We ran r²SCAN+U+rVV10 on KYVBr6 (space group P-31c) and found that its mn* parallel to the (001) plane is 7.5 m0 and its electron mass parallel to the c-axis is 17 m0. When TiY2K3S6 (space group No. 12) is calculated with r2SCAN, the electron effective mass along a is 1.1 m0, the conduction-band effective mass along b is 2.9 m0 and the out-of-plane (⊥ ab) electron effective mass m* is 10 m0. We ran r2SCAN on Hg2GeO4 (space group No. 70) and found that its electron mass parallel to the c-axis is 0.25 m0, its electron effective mass along a is 0.57 m0 and its conduction-band effective mass along b is 0.68 m0. When AlGaInSb3 (space group No. 44) is calculated with r²SCAN+rVV10, the electron effective mass along a is 0.061 m0, the conduction-band effective mass along b is 0.062 m0 and the electron mass parallel to the c-axis is 0.082 m0. When Cm2H4Te (space group No. 166) is calculated with r2SCAN, the mn* parallel to the (001) plane is 1.2 m0 and the electron mass parallel to the c-axis is 4.8 m0. When RbTlSe (space group P21/m) is calculated with r²SCAN+rVV10, the conduction-band effective mass along b is 0.21 m0, the electron m* at 8° relative to [10−1] is 0.37 m0 and the electron m* at 2° relative to [101] is 1.7 m0. We ran r²SCAN+rVV10 on C7H8N2O8 (space group No. 2) and found that its electron effective mass me* (7° off the b-axis) is 2.6 m0 and its mn* at 7° to the bc-plane normal is 14 m0. We ran r2SCAN on Mo2Bi3YO12 (space group No. 15) and found that its electron effective mass along a direction 3° from [001] is 1.5 m0, its mn* at 3° to the bc-plane normal is 4.2 m0 and its conduction-band effective mass along b is 12 m0. When FeIn2Se4 (iron indium selenide) (space group No. 121) is calculated with r²SCAN+rVV10, the mn* parallel to the (001) plane is 0.29 m0 and the electron mass parallel to the c-axis is 0.26 m0. When RhMgAgCl6 (space group No. 163) is calculated with r2SCAN, the mn* parallel to the (001) plane is 3.7 m0 and the electron mass parallel to the c-axis is 1.6 m0. When TaAlSr4O8 (space group No. 65) is calculated with r2SCAN, the conduction-band effective mass along b is 0.76 m0, the electron effective mass along a is 1.1 m0 and the electron mass parallel to the c-axis is 3.2 m0. When Cu2ScCrO4 (space group P-3m1) is calculated with r²SCAN+U, the mn* parallel to the (001) plane is 0.95 m0 and the electron mass parallel to the c-axis is 1.5 m0.